Compound	System	Theory	Result
ZrS	(10-10) film, about 12 Å thick	r2SCAN meta-GGA	electron work function 3.73 eV
lithium fluoride LiF	ε_biax = +1% in the (111) plane	GGA-PBE	strain energy Es 0.932 meV/atom; mean in-plane stress (negative in compression) 1.720 GPa